Simulation summary

We ran LDA on GaFeCo2 in Fm-3m, cubic and found that its magnetic moment is 4.87 μB/formula unit.
When Pd16O in I-43m, cubic is calculated with r²SCAN (remark: the magnetic order is undecided), the M_tot per f.u. is 2.61 μB.
When Sn4Rh4Ca3 in I-43m, cubic is calculated with r²SCAN, the net moment is 0.00 μB/formula unit.
We ran PBE on Ba2ErNbO6 in I4/m (remark: 4f moments left out) and found that its magnetic moment per formula unit is 0.00 μB.
When BaRa5 in Cmmm, orthorhombic is calculated with r²SCAN, the total magnetic moment is 0.00 μB per formula unit.
When cobalt metastannate in R32, rhombohedral is calculated with PBE (remark: another spin order may be lower), the total magnetic moment per formula unit is 3.01 μB.
We ran HSE06 on PbZr2O2 in I4/mmm and found that its magnetic moment is 0.00 μB per formula unit.
When CdIn2S4 in P-42m is calculated with r²SCAN, the total magnetic moment is 0.00 μB/formula unit.
When Au2CoSiO4 in Pc is calculated with r²SCAN (remark: another spin order may be lower), the total magnetic moment is 3.00 μB per formula unit.
When CrCdO2 in P2_1/m, monoclinic is calculated with revPBE (remark: another spin order may be lower), the magnetic moment is 3.54 μB per formula unit.
When PtVS2 in R-3m is calculated with r²SCAN, the net magnetic moment is 0.00 μB per formula unit.
We ran revTPSS on Pb2V in P6_222, hexagonal (remark: another spin order may be lower) and found that its M_tot per f.u. is 1.42 μB.
We ran r2SCAN+rVV10 on Nb3V4Pd in Im-3m and found that its net magnetic moment is 0.00 μB/formula unit.
When Heusler AlHfCu2 in Fm-3m, cubic is calculated with r²SCAN, the total magnetic moment is 0.00 μB per formula unit.
When Co4SrAs12 in Im-3, cubic is calculated with revTPSS, the net magnetic moment is 0.00 μB/formula unit.
When L21 GaTiNi2 is calculated with HSE06+D3, the net magnetic moment is 0.67 μB/formula unit.
When Cs2SbCl6 in P4/mmm, tetragonal is calculated with r²SCAN, the total spin moment is 0.00 μB/formula unit.
We ran r2SCAN+rVV10 on molybdenum dinitride in P6_3/mmc, hexagonal and found that its magnetic moment per formula unit is 0.00 μB.
When Heusler SnRh2Mn is calculated with HSE12 (remark: other calculations of this phase find no net moment), the magnetic moment per formula unit is 5.14 μB.
When LaGdGa2Al6 in Amm2 is calculated with PBEsol+SOC (remark: another spin order may be lower), the net moment is 6.88 μB/formula unit.
When La2ZnGe3 in Imm2 is calculated with r²SCAN, the net moment is 0.00 μB/formula unit.
We ran r²SCAN on V2MgSe4 in C2/m, monoclinic and found that its net moment per formula unit is 4.00 μB.
We ran PBE on Mn2ZrSi2 in I4/mmm, tetragonal and found that its total spin moment is 3.88 μB/formula unit.
We ran r2SCAN+rVV10 on Ir2SnTeSe2 in P2_1, monoclinic and found that its magnetic moment is 0.00 μB/formula unit.